Q: What does DFT-r2SCAN give for Ti2Co7 (Fmmm) (remark: doubtful)?
A: The unit cell volume (36 atoms) is 431.4 Å³ and the volume per atom is 11.98 Å³.